DFT results

tetragonal Co4Rh3 (space group I4/mmm, No. 139); r²SCAN; hull distance: 66 meV atom⁻¹; atomisation energy per atom: 4.99 eV per atom; D(E_F): 0.92 per eV per atom; unenhanced Sommerfeld coefficient γ: 15.19 mJ/(mol K²); calculated density: 10.46 g/cc